Simulation summary

stibnite Sb2S3 (Pnma), S 2p core level, reference: 2H-TaS2, in space group 194; r2SCAN meta-GGA; EB measured from E_VBM 160.73 eV; core-level shift (CLS) -0.08 eV; initial-state CLS -0.10 eV; core-hole screening contribution to the binding energy shift 0.01 eV
ordered GaSb0.125As0.875 (#216), inner-shell 3d5/2 electrons of Sb atoms; HSE06 hybrid DFT; EB measured from E_VBM 524.58 eV
Ba2ZnO3 (C2/c), Zn 2p3/2 core level; HSE06 hybrid DFT; EB measured from E_VBM 1016.41 eV
Sr2CuO3 (Immm), O 1s core level; HSE06 hybrid DFT; EB measured from E_VBM 526.69 eV
alpha-tellurium dioxide, inner-shell 1s electrons of O atoms; HSE06 hybrid DFT; EB measured from E_VBM 527.48 eV
Ruddlesden-Popper Ba2ZrO4 (#139), inner-shell 1s electrons of O atoms; HSE06 hybrid DFT; EB measured from E_VBM 526.09 eV
Ba2InNbO6 (Fm-3m), Ba 3d core level, reference: barium, in space group 229; r2SCAN meta-GGA; EB measured from E_VBM 777.93 eV; core-level shift (CLS) -2.57 eV; initial-state CLS -4.40 eV; core-hole screening contribution to the binding energy shift 1.83 eV
B8 barium monoxide, inner-shell 1s electrons of O atoms, reference: IrO2, in space group 136; r2SCAN meta-GGA; EB measured from E_VBM 527.10 eV; core-level shift (CLS) -2.90 eV; initial-state CLS -3.98 eV; core-hole screening contribution to the binding energy shift 1.08 eV
stannite CCdTS (#121), inner-shell 2p3/2 electrons of S atoms; HSE06 hybrid DFT; EB measured from E_VBM 161.25 eV
BaAgSeF (#129), inner-shell 3d5/2 electrons of Se atoms; HSE06 hybrid DFT; EB measured from E_VBM 52.45 eV
ZnTe (zinc telluride) (#181), inner-shell 3d electrons of Te atoms, reference: NiTe2, in space group 164; r2SCAN meta-GGA; EB measured from E_VBM 572.48 eV; core-level shift (CLS) -0.14 eV; initial-state CLS -0.96 eV; core-hole screening contribution to the binding energy shift 0.81 eV
BeZnGe2As4 (#82), inner-shell 3d5/2 electrons of Ge atoms; HSE06 hybrid DFT; EB measured from E_VBM 29.36 eV